ordered Sr0.5Ca0.5Se [P4/nmm, tetragonal] by r2SCAN+rVV10 → Ca quadrupolar coupling constant CQ (absolute value) 0.972 MHz, highest ν_NQR(Ca) 0.208 MHz
TaIr4Ge(010) surface [C222, orthorhombic] by r²SCAN → E_surf 0.73 J m-2
ordered Mg0.8Zn0.2O [C2/m, monoclinic], Zn self-interstitial (Zn_i), growth conditions most conducive to defect formation by r2SCAN with HSE06 band edges (remark: further charges may be stable) → formation energy (charge +2, Fermi level at VBM) 0.19 eV, formation energy (charge +1, Fermi level at VBM) 4.03 eV, formation energy (charge 0, Fermi level at VBM) 8.36 eV
brookite TiO2 [Pbca, orthorhombic] by HSE06 → calculated bandgap energy 3.91 eV [measured: band gap = 3.2 eV (brookite, approximate)]
NbTa2SiC4 [P3m1] by PBEsol+SOC → D(E) averaged from about 0.2 eV below to about 0.2 eV above EF 0.390 states/eV per atom
MnAs2S4 [C2/m, monoclinic] by r2SCAN+rVV10 → bulk modulus divided by modulus of rigidity 2.28, P-wave velocity VP 3.52 km s⁻¹, S-wave velocity VS 1.85 km s⁻¹, Debye velocity 2.07 km s⁻¹, Debye temperature θD 222 K, κ_min 0.52 W m-1 K-1
Tl2InPuBr6 [P2_1/c, monoclinic] by r2SCAN+U → minimum plutonium–bromine bond distance d_min 2.88 Å, minimum indium–bromine bond distance d_min 3.26 Å, minimum thallium–bromine bond distance d_min 3.27 Å
VCoRuPt [Pmmm, orthorhombic] by r²SCAN → magnetic moment at the V site -1.20 Bohr magnetons, magnetic moment at the Co site 1.87 Bohr magnetons, magnetic moment at the Ru site 0.95 Bohr magnetons, magnetic moment at the Pt site 0.11 Bohr magnetons
AgMg2AlTe4 [I-42m, tetragonal] by r²SCAN (remark: signs depend on the cell's orientation) → second-order non-linear optical coefficient d14 -19.0 pm/V
Ti3Fe3N [Fd-3m, cubic] by r²SCAN → volume magnetization μ0M 0.59 T, P(EF) 14 %
Mg6HgPb2 [P-62m, hexagonal] by r²SCAN → lightness in the CIE L*a*b* color space 88, colour parameter a* -1, yellowness (b*) 2, chroma C* 2
Al2Ti5N3 [R-3m] by r²SCAN → small-sphere absorption in water over the 400–700 nm range 15 μm²/μm³, small-sphere absorption in water over the 700–1350 nm range 4.5 μm²/μm³
P63mc InN(10-10) on P-3m1 La2O3(0001) by r2SCAN+rVV10 with HSE06 band edges → valence band lineup (InN measured from La2O3) 1.30 eV, conduction band lineup (InN measured from La2O3) -3.29 eV
SrMgSn [Pnma, orthorhombic] by r2SCAN + SOC (remark: The undoped crystal's own electrons and holes change the coefficient by 10 μV/K or more up to 10¹⁹ per cm³ at 300 K, up to 10²⁰ at 600 K and up to 10²⁰ at 900 K, and the second set's often at heavier doping and lower temperature too. Those values, of which some even have their sign reversed, hang on the overlap, and on giving electrons and holes the same relaxation time. r2SCAN can close a real gap. HSE06 gives these bands no gap) → carrier concentration n = p in the undoped material at 300 K 1.2e+19 cm^-3, carrier concentration n = p in the undoped material at 600 K 4e+19 cm^-3, carrier concentration n = p in the undoped material at 900 K 8.4e+19 cm^-3
Pt6Zn5Ge [Immm, orthorhombic] by r²SCAN → principal EFG component Vzz at the Ge site -3.26 ×10²¹ V/m², Ge-site field-gradient asymmetry parameter 0.74, Ge quadrupolar coupling constant CQ (absolute value) 15.4 MHz, highest ν_NQR(Ge) 2.45 MHz
Ti2RuZn [P4/mmm, tetragonal] by HSEsol → calculated bandgap energy 0.00 eV
Cs2ZrTe3 [Cmcm, orthorhombic] by r2SCAN+rVV10 → occupied Te 5p band center relative to the valence band maximum -1.74 eV
alpha-Li2O, +4.5% strain along [001], no Poisson relaxation by BLYP → static dielectric constant 8.8 [measured: unstrained Li2O (Fm-3m): static permittivity = 6 (at 7-15 GHz, before irradiation, microwave cavity perturbation)]
ZnV4(PO4)6 [P-1] by HSE06 → calculated bandgap energy 2.73 eV
AgPdTeO6 [P-31c, trigonal] by r²SCAN → width of the magnon spectrum 227 meV
Y3Sb2Te [P-3m1, trigonal] by r²SCAN → heat of formation -1.51 eV/atom
Fr2RuBr6 [Fm-3m, cubic] by r2SCAN+rVV10 → calculated bandgap energy 0.43 eV
ordered AlAs0.6Sb0.4 [Imm2, orthorhombic], under biaxial strain of +1% in the (001) plane by SCAN → atomic volume 25.5 Å3/atom
ScRu2Si [Fm-3m, cubic] by r²SCAN → bare plasma frequency ωpl 4.67 eV, RMS Fermi velocity 3.70 ×10⁵ m/s, ρ·λ 8.87 ×10⁻¹⁶ Ω m²